r2SCAN run on tetragonal BaNiPtIn2 (space group P4/nmm) finished: DOS at EF = 0.58 per eV per atom
r2SCAN+rVV10 run on hexagonal Ba3ScTe5 (space group P6_3/mcm) finished: DOS at EF = 0.15 per eV per atom
r2SCAN run on orthorhombic Sc5Ir2Sn4 (space group Pbam) finished: DOS at EF = 0.42 per eV per atom
r2SCAN run on orthorhombic AuSb2Se (space group Pmmm) finished: DOS at EF = 0.39 per eV per atom
r2SCAN run on monoclinic CuGa (space group C2/m) finished: DOS at EF = 0.23 per eV per atom
r2SCAN run on SrLa2Ag2 (space group P4/mbm) finished: DOS at EF = 1.28 per eV per atom
r2SCAN run on orthorhombic TiMn6Al6 (space group Imm2) finished: DOS at EF = 0.34 per eV per atom
r2SCAN run on NbCoNi4 (space group F-43m) finished: DOS at EF = 0.42 per eV per atom
r2SCAN run on Sr5Si7 (space group P-62m) finished: DOS at EF = 0.23 per eV per atom
r2SCAN run on tetragonal MoZnSn4 (space group I4/mcm) finished: DOS at EF = 0.61 per eV per atom
r2SCAN run on tetragonal Nb8W (space group I4/mmm) finished: DOS at EF = 1.23 per eV per atom
r2SCAN+rVV10 run on monoclinic MnNb2Te6 (space group C2/m) finished: DOS at EF = 0.42 per eV per atom